Calculations on Y4PtGa12 (space group No. 229) with DFT-r2SCAN (remark: without LO-TO splitting) yield a highest optical phonon frequency at Γ of 214 cm⁻¹.